First-principles data

* La5CaN6 (C2/m): DFT-r2SCAN total magnetic moment 0.00 μB per formula unit